Calculated properties

[DFT-r2SCAN] hexagonal InCo3Ge2 in P6/mmm, hexagonal: density = 8.43 g/cm3, energy above the convex hull of competing phases = 21 meV/atom, energy of cohesion = 4.11 eV/atom, electronic DOS g(E_F) = 0.61 per eV per atom
[PET-OMAD-S (machine-learned potential)] Pt5InP in P4/mmm (remark: without LO-TO splitting): highest-frequency Γ mode without LO–TO splitting = 341 cm-1
[DFT-r2SCAN] SrCuAs in P63/mmc: heat of formation = -0.94 eV/atom
[DD-r2SCANH with spin-orbit coupling] orthorhombic HAsO2 in Iba2, orthorhombic: DD-r2SCANH minimum direct gap minus fundamental gap = 0.04 eV
[DFT-PBEsol] hexagonal CuTbSi in P63/mmc, hexagonal (remark: 4f moments left out): magnetization M = 0.00 μB per atom; vs experiment: CuTbSi (AlB2 type, P6/mmm): saturation moment per atom 2.43 μB
[DFT-r2SCAN] β-Ag2Te in P21/c: mean absorption cross section per unit volume of a small sphere in water at wavelengths from 400 to 700 nm = 8.6 μm² per μm³
[DFT-r2SCAN] tetragonal Ag3PS4 in I-42m, tetragonal: magnetization M = 0.00 μB per atom
[DFT-r2SCAN] rhombohedral PaSmN2 in R-3m, rhombohedral: density = 10.89 g/cm3, energy above the convex hull of competing phases = 4 meV/atom, electronic DOS g(E_F) = 0.49 per eV per atom
[DFT-r2SCAN] tetragonal La4BaSb4Se in I4/mmm, tetragonal: calculated band gap = 0.00 eV
[DFT-r2SCAN] cubic CdF2, at 12 GPa: CBM effective mass = 0.40 m0; vs experiment: CdF2 (Fm-3m) at ambient pressure: electron mass 0.4 m_e
[DFT-r2SCAN] ThPt2Ge2 in I4/mmm: density = 13.17 g/cm3, energy above the convex hull of competing phases = 91 meV/atom, energy of cohesion = 5.91 eV/atom, electronic DOS g(E_F) = 0.45 per eV per atom
[SCAN] half-Heusler LiInGe in F-43m: density of states within about 0.2 eV of the Fermi energy = 0.031 states/eV per atom